Simulation summary

Crystal, Theory, Volume of the unit cell [Å³], Number of atoms in the cell
L12 Mn3Ir, PBE0, 59.80, 4